Computed values

CeNi9Si2 (space group I4_1/amd)
functional: r2SCAN meta-GGA
magnetic moment: 0.0 μB/atom

CuCd2GaTe4 (space group I-42m), neutral Cu monovacancy, copper-rich environment
functional: r2SCAN meta-GGA
formation enthalpy: 0.4 eV

HfMo3C2N2 (space group P-3m1)
functional: DFT (PBEsol)
heat of formation: -0.5 eV per atom

La6SnO12 (space group P-1)
functional: r2SCAN meta-GGA
second-order elastic constant C11: 190 GPa
second-order elastic constant C12: 98.2 GPa
second-order elastic constant C13: 87.3 GPa
second-order elastic constant C22: 194 GPa
second-order elastic constant C23: 92.6 GPa
second-order elastic constant C33: 209 GPa

amorphous silicon boron oxynitride (B/(Si+B) = 0.08, N/(N+O) = 0.61)
functional: r2SCAN+rVV10
remark: a learned potential made the glass
density: 2.822 g/cc
elastic modulus (E): 183.444 GPa
average coordination number of the cations: 3.946
average nearest-neighbor bond length: 1.688 angstrom
formation energy: -1.672 eV per atom

La4Cu3Zn (space group Pmm2)
functional: r2SCAN meta-GGA
avg. Bader vol. (La): 27.0 Å³
avg. Bader vol. (Cu): 23.0 Å³
avg. Bader vol. (Zn): 24.6 Å³

Li2SrPaBr8 (space group P-1)
functional: r2SCAN+rVV10 shifted to the HSE06 gap
589 nm refractive index along an indicatrix axis inclined at 42° to b: 1.74
refractive index at 589 nm at 19° to the c axis: 1.76
refractive index n at 36° from [100] (λ = 589 nm): 1.77

CaSi (space group Cmcm)
functional: r2SCAN meta-GGA
intraband plasma frequency: 2.50 eV
√⟨v_F²⟩: 3.69 ×10⁵ m/s
interconnect figure of merit ρλ: 31.4 ×10⁻¹⁶ Ω m²
smallest intraband plasma frequency: 1.43 eV
max. plasma freq.: 2.89 eV
figure of merit ρλ along the optimal transport axis: 21.9 ×10⁻¹⁶ Ω m²

alpha-chromium tetrafluoride (space group P4_2/mnm)
functional: r2SCAN+U+rVV10
mean on-site force constant Φii of Cr: 604 N/m
mean on-site force constant Φii of F: 178 N/m

AuAg2Zn (space group P4/mmm), on the lattice of AuCu2Zn
functional: r2SCAN meta-GGA
bulk resistivity × MFP, basal plane: 8.087 10⁻¹⁶ Ω m²
(ρλ)_c: 8.893 10⁻¹⁶ Ω m²

Fr2NpO3 (space group Cmc2_1)
functional: r2SCAN+rVV10
effective mass of electrons: 7.10 m0

WPt8 (space group I4/mmm)
functional: r2SCAN meta-GGA
min. optical phonon freq. at Γ (imag. as negative): 80.28 1/cm

PbTe (lead(II) telluride) (space group Cmcm)
functional: HSE06 hybrid DFT
theoretical band gap Eg: 1.0 eV
measured: PbTe (phase not stated): band gap 0.3 eV (300 K, direct, at L point)

CuZn2GaS4 (space group I-42m), (110) surface plane, top layer CuGaS2, then Zn2S2, from the bulk band edges
functional: HSE06 hybrid DFT
surface ionization potential (IP): 6.2 eV

NiRh2Pt6 (space group C2/m)
functional: r2SCAN meta-GGA
cell volume per atom: 15 A^3/atom

NiSn2 (space group Fm-3m)
functional: r2SCAN meta-GGA
λ at the reflectance dip: 410 nm
R at the reflectance dip: 48 %

TiPtSi (space group Pnma), (210) surface plane, top layer Si, then Ti
functional: r2SCAN meta-GGA
electron work function: 4.6 eV

NbMoF6 (space group Fm-3m)
functional: HSE12s
largest local spin magnetic moment μ_spin: 2.575 μB

CaMnO3 (calcium manganate) (space group P6_322)
functional: r2SCAN+U
shortest Mn–O bond length: 1.90 angstrom
shortest Ca–O bond length: 2.36 angstrom

SnSi5 (space group P2_1/m)
functional: r2SCAN meta-GGA
cell volume per atom: 22 A^3/atom

VSn4Te10 (space group P-3m1), -3% [11-20] uniaxial strain
functional: PBEsol+DMFT
largest screened d-shell local moment in the paramagnetic phase: 2.516 μB
max. d-shell μ_inst: 2.832 μB

Na2AgSbCl8 (space group P2/m)
functional: r2SCAN+rVV10
occupied Cl 3p band center relative to the valence band maximum: -3.18 eV

NbS3 (niobium trisulfide) (space group Cmcm)
functional: r2SCAN+rVV10
exfoliation energy (E_exf): 23.5 meV/Å²
exfoliation energy per atom: 48 meV/atom
exfoliation energy from a more stable stacking: 25.6 meV/Å²
Fermi-level DOS of the isolated layer: 0.28 per eV per atom
monolayer work function: 5.09 eV

La4N2BrCl (space group P-6m2)
functional: r2SCAN meta-GGA
unscreened Drude plasma frequency ħω_p: 2.06 eV
minimum unscreened ħω_p over polarizations: 0.70 eV
lowest bulk plasmon energy: 2.51 eV
width of the transparency window above the plasmon: 0.00 eV
Q_LSP (−ε′/ε″) at 633 nm: 0.88
total solar absorptance of an opaque surface: 49 %

Tb2ZrAl9 (space group P4/mmm), (110) surface plane
functional: r2SCAN meta-GGA
surface energy σ: 1.4 J/m^2

Fe2NiPdN (space group P4/mmm), (001) surface, ending in Fe2N over NiPd
functional: r2SCAN meta-GGA
electron work function: 4.1 eV

Co2AlGe (space group P4/mmm)
functional: r2SCAN meta-GGA
cell volume per atom: 12 A^3/atom

Sr2PtBiN (space group P4/mmm)
functional: r2SCAN+rVV10
unscreened Drude plasma frequency ħω_p: 4.82 eV
minimum unscreened ħω_p over polarizations: 1.36 eV
lowest bulk plasmon energy: 7.46 eV
interband absorption edge: 0.51 eV
total solar absorptance of an opaque surface: 52 %

Sn4S7Se (space group R3m)
functional: r2SCAN meta-GGA
min. optical phonon freq. at Γ (imag. as negative): 61.53 1/cm
average κL at 300 K: 5.694 W/(m·K)
phonon thermal conductivity perpendicular to the c-axis at 300 K: 5.593 W/(m·K)
phonon thermal conductivity along the c-axis at 300 K: 5.898 W/(m·K)
Tr(κL)/3 at 300 K with zero isotopic mass variance: 5.778 W/(m·K)

GaAl7O12 (space group R-3)
functional: r2SCAN meta-GGA
√⟨u²⟩ per Cartesian component for Ga at 0 K: 0.034 angstrom
√⟨u²⟩ per Cartesian component for Al at 0 K: 0.041 angstrom
√⟨u²⟩ per Cartesian component for O at 0 K: 0.047 angstrom

MgZn3Sb4 (space group P2_1)
functional: HSE06 hybrid DFT
theoretical band gap Eg: 0.7 eV

NbMo2Cr (space group F-43m)
functional: r2SCAN meta-GGA
partial DOS of Nb 4d states at EF per eV and Nb atom: 0.27
partial DOS of Mo 4d states at EF per eV and Mo atom: 0.32
partial DOS of Cr 3d states at EF per eV and Cr atom: 0.58